K₂BaRhO₄ [I-4m2] was studied in r2SCAN, where its distance to the convex hull equals 7 meV per atom, its atomisation energy per atom equals 4.26 eV/atom and its crystal density equals 4.57 g/cm^3.
Cs₃Sr₂Br₅Cl₂ [I4/mmm] was studied in r2SCAN+rVV10, where its distance to the convex hull equals 73 meV per atom, its atomisation energy per atom equals 3.67 eV/atom and its crystal density equals 3.47 g/cm^3.
Within r2SCAN+U, TlCdPuBr6 [P-31c] is found to have a distance to the convex hull of 31 meV per atom and a crystal density of 5.18 g/cm^3.
Li2MnZr6Cl15 [I4/mmm] was studied in r2SCAN, where its distance to the convex hull equals 0.0 meV per atom, its atomisation energy per atom equals 4.43 eV/atom and its crystal density equals 3.40 g/cm^3.
TlCaSeBr [R3m] was studied in r2SCAN+rVV10, where its distance to the convex hull equals 33 meV per atom, its atomisation energy per atom equals 3.80 eV/atom, its crystal density equals 5.43 g/cm^3 and its spin-orbit-corrected formation energy per atom equals -1.578 eV/atom.
Tl₂GaVCl₆ [P-1] was studied in r2SCAN+U+rVV10, where its distance to the convex hull equals 128 meV per atom, its crystal density equals 4.64 g/cm^3 and its spin-orbit-corrected formation energy per atom equals -1.175 eV/atom.
Within r2SCAN, Sr₂GaTaO₆ (strontium gallium tantalate) [I4/m] is found to have a distance to the convex hull of 0.0 meV per atom, an atomisation energy per atom of 6.19 eV/atom, a crystal density of 7.07 g/cm^3 and a spin-orbit-corrected formation energy per atom of -3.050 eV/atom.
ZnNiF₅ [C2/c] was studied in r2SCAN+U, where its distance to the convex hull equals 31 meV per atom and its crystal density equals 4.47 g/cm^3.
RbAg₂Be₂F₇ [R32] was studied in r2SCAN, where its distance to the convex hull equals 61 meV per atom, its atomisation energy per atom equals 4.30 eV/atom and its crystal density equals 4.22 g/cm^3.
Within r2SCAN+rVV10, CsMnS₂ [C2/m] is found to have a distance to the convex hull of 41 meV per atom, an atomisation energy per atom of 3.78 eV/atom and a crystal density of 3.57 g/cm^3.
Within r2SCAN+rVV10, ordered CsMg₀.₅Cd₀.₅As [P-4m2] is found to have a distance to the convex hull of 0.0 meV per atom, an atomisation energy per atom of 2.52 eV/atom and a crystal density of 5.02 g/cm^3.
Within r2SCAN, BaSm2O4 [Pnma] (remark: 4f levels left out) is found to have a distance to the convex hull of 0.0 meV per atom and a crystal density of 7.19 g/cm^3.